Simulation summary

NaBaSb (P63/mmc); r²SCAN+rVV10; unit cell volume (Z = 2): 207.0 Å³
TiNbNi (Fmmm); SevenNet-l3i5 (machine-learned potential); unit cell volume: 364.9 Å³; number of formula units Z: 8
Pu4As3P (Pm-3m); DFT (r2SCAN); unit cell volume (8 atoms): 202.2 Å³
wurtzite Si0.5Ge0.5; DFT (LDA); unit cell volume (4 atoms): 82.98 Å³; volume per atom: 20.75 Å³